Simulation summary

Compound & Space group & Case & Theory & Remark & Result \\
\hline
chalcopyrite cadmium germanium arsenide & I-42d & - & PET-OMAD-S (machine-learned potential) & - & lowest zone-centre optic mode frequency (negative when imaginary) 38.27 cm⁻¹ \\
tetragonal AgCuAl2Se4 & I-4 & under 4 GPa & DFT-PBEsol & - & lowest zone-centre optic mode frequency (negative when imaginary) 28.45 cm⁻¹ \\
tetragonal LaPt2Al2B & P4/mmm & - & MACE-MPA-0 (machine-learned potential) & - & lowest zone-centre optic mode frequency (negative when imaginary) -55.01 cm⁻¹ \\
tetragonal WO3 (tungsten trioxide) & P-421m & (100) biaxial strain, ε = -0.75% & PET-OMat-S (machine-learned potential) & doubtful & lowest zone-centre optic mode frequency (negative when imaginary) 25.79 cm⁻¹ \\
orthorhombic ordered Sn0.5Ge0.5S0.5Se0.5 & Pmmn & under 0.5 GPa & DFT-PBEsol & - & lowest zone-centre optic mode frequency (negative when imaginary) -54.66 cm⁻¹ \\
tetragonal YZnSn2 & P4/nmm & (001) biaxial strain, ε = +0.5% & DFT-HSE06 & - & lowest zone-centre optic mode frequency (negative when imaginary) 59.48 cm⁻¹ \\
rhombohedral Na2Li2CaP2 & R-3m & - & DFT-r2SCAN & - & lowest zone-centre optic mode frequency (negative when imaginary) 133.5 cm⁻¹; mean clamped-ion dielectric constant 6.516; mean long-wavelength refractive index 2.553 \\
ZnIn2SnAs4 & I-42m & - & DFT-PBEsol & - & lowest zone-centre optic mode frequency (negative when imaginary) 53.15 cm⁻¹ \\
monoclinic Pd2Cl5F3 & Cm & (001) biaxial strain, ε∥ = -3.6%, ε⊥ = 0 & DFT-r2SCAN & - & lowest zone-centre optic mode frequency (negative when imaginary) 57.00 cm⁻¹ \\
trigonal Zr2SnPtSe8 & P3m1 & (0001) biaxial strain, ε = +3% & rVV10 & - & lowest zone-centre optic mode frequency (negative when imaginary) 16.66 cm⁻¹ \\
tetragonal YMoGe & P4/nmm & at the lattice parameters of YTaGe & HISS & doubtful & lowest zone-centre optic mode frequency (negative when imaginary) 87.70 cm⁻¹ \\
triclinic InBiTa2O8 & P-1 & (001) biaxial strain, ε∥ = +1.6%, ε⊥ = 0 & DFT-HSE06 & - & lowest zone-centre optic mode frequency (negative when imaginary) 44.55 cm⁻¹ \\
monoclinic ordered SrZr0.5Ti0.5O3 & C2/m & (001) biaxial strain, ε = +0.8% & DFT-r2SCAN & - & lowest zone-centre optic mode frequency (negative when imaginary) 46.52 cm⁻¹; mean clamped-ion dielectric constant 4.843; mean long-wavelength refractive index 2.201 \\
rhombohedral Pb2ZrNbO6 & R3m & - & DFT-r2SCAN & - & lowest zone-centre optic mode frequency (negative when imaginary) -62.82 cm⁻¹ \\
W2SiC & Imm2 & - & HISS & - & lowest zone-centre optic mode frequency (negative when imaginary) 159.7 cm⁻¹ \\
tetragonal LiBaSH & P4/nmm & - & DFT-PBEsol & - & lowest zone-centre optic mode frequency (negative when imaginary) 51.18 cm⁻¹; mean clamped-ion dielectric constant 4.993; mean long-wavelength refractive index 2.235; Δn (ne − no) -0.037 \\
NiAs-type MgTe & P63/mmc & +1% biaxial strain in the (0001) plane & DFT-r2SCAN & - & lowest zone-centre optic mode frequency (negative when imaginary) 91.73 cm⁻¹; mean clamped-ion dielectric constant 7.598; mean long-wavelength refractive index 2.756; Δn (ne − no) 0.001 \\
trigonal CaLa2Te3 & P-3m1 & [0001]–[1-100] shear strain: +5.4% & HSE03 & - & lowest zone-centre optic mode frequency (negative when imaginary) 65.86 cm⁻¹ \\
tetragonal MgInAlTe4 & I-4 & -1% axial strain in the [100] direction & DFT-r2SCAN & - & lowest zone-centre optic mode frequency (negative when imaginary) 55.76 cm⁻¹; mean clamped-ion dielectric constant 6.954; mean long-wavelength refractive index 2.637 \\
Mo3W2Al & P4/mmm & - & DFT-PBEsol & - & lowest zone-centre optic mode frequency (negative when imaginary) 83.41 cm⁻¹; basal-plane ρe-ph at 300 K 36.19 μΩ-cm; phonon-limited resistivity along the c axis at 300 K 79.00 μΩ-cm; λ 0.771; conduction-electron mean free path at 300 K 2.931 nm \\
La2FeZnO6 & R-3 & - & MACE-MPA-0 (machine-learned potential) & - & lowest zone-centre optic mode frequency (negative when imaginary) 26.56 cm⁻¹ \\
stannite-type Cu2HgSiTe4 & - & +1.6% axial strain in the [100] direction & DFT-PBEsol & - & lowest zone-centre optic mode frequency (negative when imaginary) 35.52 cm⁻¹ \\
trigonal ordered HfS0.5SeTe0.5 & P3m1 & - & rVV10 & - & lowest zone-centre optic mode frequency (negative when imaginary) 17.43 cm⁻¹ \\
monoclinic ordered Ga0.75Al0.25Sb & Pm & - & DFT-PBEsol & - & lowest zone-centre optic mode frequency (negative when imaginary) 37.44 cm⁻¹ \\